First-principles data

We ran r2SCAN meta-GGA on HfFe<sub>6</sub>Ga<sub>6</sub> (space group Immm) and found that its net magnetic moment is 14.39 μB per formula unit.

When K<sub>16</sub>Si<sub>7</sub>CSe<sub>8</sub>S<sub>16</sub> (space group Cm) is calculated with r2SCAN+rVV10, the total magnetization per formula unit is 0.00 μB.

We ran r2SCAN+rVV10 on Cu<sub>2</sub>Cd<sub>3</sub>P<sub>10</sub> (space group R3m) and found that its magnetic moment is 0.00 μB/formula unit.

When NbNi<sub>5</sub>Ga<sub>4</sub> (space group P-3m1) is calculated with r2SCAN meta-GGA, the net moment is 0.00 μB/formula unit.

When Na2MgO2 (space group Ibam) is calculated with r2SCAN meta-GGA, the total spin moment per formula unit is 0.00 μB.

We ran GAM on Co<sub>3</sub>Rh<sub>5</sub> (space group P4/mmm) and found that its total spin moment is 11.20 μB per formula unit.

We ran r2SCAN meta-GGA on MgAl<sub>2</sub>GeC<sub>3</sub> (space group Pnma) and found that its total spin moment is 0.00 μB/formula unit.

When CoIn<sub>6</sub>Sn<sub>2</sub> (space group P-62m) is calculated with r2SCAN meta-GGA, the total spin moment per formula unit is 0.00 μB.

When AuCr2RuO4 (space group C2/m) is calculated with r2SCAN meta-GGA (remark: not the ground state), the net magnetic moment is 8.14 μB per formula unit.

When Fe-microcline (KFeSi<sub>3</sub>O<sub>8</sub>) is calculated with r2SCAN meta-GGA, the net moment is 0.00 μB/formula unit.

We ran DFT (PBEsol) on Sc<sub>2</sub>Cr<sub>3</sub>Si<sub>4</sub> (space group Pnma) and found that its total moment μ<sub>tot</sub> is 0.00 μB per formula unit.

We ran r2SCAN meta-GGA on HfMn<sub>2</sub>Ga<sub>5</sub> (space group I4/mmm) (remark: the magnetic order is undecided) and found that its net moment is 6.10 μB/formula unit.

We ran r2SCAN+rVV10 on Sc(OH)<sub>3</sub> (space group R-3) and found that its net magnetic moment is 0.00 μB/formula unit.

We ran r2SCAN meta-GGA on Zn<sub>2</sub>MoO<sub>4</sub> (space group P4<sub>1</sub>22) and found that its total spin moment is 0.00 μB/formula unit.

We ran r2SCAN+U on Ca<sub>3</sub>Co<sub>2</sub>O<sub>5</sub> (space group P-3m1) (remark: the magnetic order is undecided) and found that its total spin moment is 0.00 μB/formula unit.

We ran r2SCAN+rVV10 on Li<sub>3</sub>Mn(CN<sub>2</sub>)N (space group P4/nmm) and found that its magnetic moment is 0.00 μB per formula unit.

When FePd3Au (space group C2/c) is calculated with r2SCAN meta-GGA, the net magnetic moment is 4.04 μB per formula unit.

When beta-Si<sub>3</sub>N<sub>4</sub> is calculated with r2SCAN+rVV10, the total spin moment per formula unit is 0.00 μB.

We ran r2SCAN meta-GGA on Cu3S4 (space group P-3m1) and found that its total spin moment is 0.00 μB per formula unit.

When NiV(OH)6 (space group P1) is calculated with r2SCAN+U+rVV10, the total magnetic moment per formula unit is 0.00 μB.

When RbPd<sub>2</sub>Sb<sub>2</sub> (space group I4/mmm) is calculated with r2SCAN meta-GGA, the net magnetic moment is 0.00 μB per formula unit.

We ran DFT (PBE) on CoAg<sub>2</sub>Al<sub>3</sub> (space group P3m1) (remark: another spin order may be lower) and found that its total magnetic moment per formula unit is 0.54 μB.

We ran MGGAC on Ta<sub>2</sub>CrGe<sub>3</sub>C<sub>6</sub> (space group P3m1) (remark: another spin order may be lower) and found that its total spin moment per formula unit is 2.58 μB.

When Na<sub>2</sub>YBiTe<sub>4</sub> (space group P2/m) is calculated with r2SCAN+rVV10, the magnetic moment per formula unit is 0.00 μB.